Compound & Space group & Case & Method & Remark & Result \\
\hline
CaY$_{2}$InO & P4/mmm, No. 123 & - & DFT-r2SCAN & - & zz component of the Ca electric-field-gradient tensor in its principal axis system -1.36 ×10²¹ V/m²; asymmetry parameter of the electric field gradient at Ca 0.00; unsigned quadrupole coupling constant (QCC) of Ca 1.34 MHz; maximum calcium nuclear quadrupole resonance (NQR) frequency 0.286 MHz; zz component of the Y electric-field-gradient tensor in its principal axis system 4.43 ×10²¹ V/m²; asymmetry parameter of the electric field gradient at Y 0.89 \\
HT-CuCN & - & with the lattice vectors of AgCN & HSE06+D3 & doubtful: it relaxed to a cell whose proportions differ from the given one's by over 8% & calculated VBM–CBM gap 4.51 eV \\
monoclinic ZrO$_{2}$ & P2$_{1}$/c, No. 14 & Y-Nb pair (YZr–NbZr) & DFT-r2SCAN & - & acceptor ionization energy (0/−) 3.43 eV; E(−/2−) - E$_{VBM}$ 3.90 eV \\
Cu2TiO3(SeO3) & P-1 & - & r²SCAN+rVV10 & - & ΔE$_{f}$ -1.49 eV per atom \\
Sr2GeO4 & Fddd & Al on Ge's site & r²SCAN with HSE06 band edges & - & zero-phonon line energy E$_{ZPL}$ for capture of an electron by the defect with charge 0 3.26 eV; lattice reorganization energy λ (e⁻ capture, initial q = 0) 1.25 eV; ⟨ħω⟩ (e⁻ capture, initial q = 0) 52 meV; lower-bound Huang-Rhys factor for capture of an electron by the defect with charge 0 23.8; classical barrier for electron capture by multiphonon emission at a center of charge 0 0.81 eV; emission peak energy for radiative electron capture in charge state 0 2.01 eV \\
Ba2TaSnO6 & P4/mmm & at 16 GPa & DFT-r2SCAN & - & dilatation ΔV/V -10.35 % \\
K$_{2}$NaBP$_{2}$ & C2/m, No. 12 & - & r²SCAN+rVV10 & - & single-crystal elastic constant C46 -1.1 GPa \\
NaLa(CO$_{3}$)$_{2}$ & Pmc2$_{1}$, No. 26 & - & DFT-r2SCAN & - & ΔE$_{f}$ -2.31 eV per atom \\